First-principles data

Task: estimate the r2SCAN+rVV10 result for LaPdSb (P6_3mc).
Answer: absorptive part of the interband relative permittivity at 3 eV 12 and absorptive part of the interband relative permittivity at 5 eV 8.6

Task: estimate the MACE-MPA-0 (machine-learned potential) result for Pt2Ti3Al5 (P4/mmm).
Answer: isotropic shear modulus μ (Hill approximation) 65.92 GPa, VRH-averaged elastic modulus E 172.3 GPa, elastic stiffness c11 236.2 GPa, elastic stiffness c12 80.08 GPa, elastic stiffness c13 127.4 GPa and elastic stiffness c33 196.3 GPa